Within r2SCAN+rVV10, hexagonal SrZrTe₂ in P6₃/mmc, #194 is found to have a unit cell volume of 236.1 Å³, a number of formula units Z of 2 and a volume per atom of 29.51 Å³.